When Mg2Cu2Zn [#71] is calculated with r2SCAN meta-GGA, the cell volume (Z = 2) is 159.0 Å³ and the volume per atom is 15.90 Å³.

When Mg5TeS4 [I4/mmm] is calculated with r2SCAN meta-GGA, the cell volume is 390.8 Å³, the number of formula units Z is 2 and the volume per atom is 19.54 Å³.

When Bi2O2S (bismuth oxysulfide) [#139] is calculated with CHGNet 0.3.0 (machine-learned potential), the unit-cell volume is 181.7 Å³ and the number of atoms in the cell is 10.

We ran PET-OMAD-S (machine-learned potential) on rock-salt cesium fluoride and found that its unit cell volume (8 atoms) is 210.2 Å³ and its volume per atom is 26.28 Å³.

We ran r2SCAN meta-GGA on Rb2Ba(O2)2 [#122] and found that its conventional cell volume is 575.1 Å³ and its number of atoms in the cell is 28.

When chalcopyrite AgFeSe2 [I-42d] is calculated with DFT-LDA, the unit cell volume is 344.0 Å³ and the number of atoms in the cell is 16.

We ran r2SCAN meta-GGA on Pb5Bi17O23(PO4)5 [#8] and found that its volume of the unit cell (Z = 2) is 2194 Å³.

When CrRe3Fe2Al2 [Fmmm] is calculated with SevenNet-0 (machine-learned potential) (remark: doubtful: it relaxed to a cell whose proportions differ from the given one's by over 8%), the cell volume (32 atoms) is 428.0 Å³.

We ran r2SCAN meta-GGA on IrGa [#198] and found that its unit cell volume is 114.8 Å³, its number of formula units Z is 4 and its volume per atom is 14.35 Å³.

We ran r²SCAN+rVV10 on GeSbTe3 [#160] and found that its volume of the unit cell (hexagonal axes, Z = 3) is 451.1 Å³.

When TiOsSi [#46] is calculated with GGA-PBE, the volume of the unit cell is 519.8 Å³, the number of formula units Z is 12 and the volume per atom is 14.44 Å³.

When NbW6MoPt4 [Pm] is calculated with GGA-PBEsol, the conventional cell volume is 186.8 Å³, the number of atoms in the cell is 12 and the volume per atom is 15.57 Å³.